Computed values

Formula	Symmetry	Method	Result
BaBePH	P3m1	DFT-LDA	unit cell volume 65.60 Å³; number of formula units Z 1
Ba2Au	R-3m	DFT (PBEsol)	unit cell volume (hexagonal axes, Z = 3) 421.1 Å³